First-principles data

r²SCAN+rVV10 gives CsHgP (P63/mmc) a bulk modulus B_0 of 35 GPa.

HSE06 gives Cs3Si2O3(OH)5 (Cm) a calculated E_g of 5.60 eV.